DFT results

Mo5Be2B4 in Cmmm; r²SCAN; volume per atom: 10.2 Å³ per atom
Nb-Mn-Ni compound NbMn$_{3}$Ni$_{12}$ in P4/mmm, tetragonal; r²SCAN; volume per atom: 11.4 Å³ per atom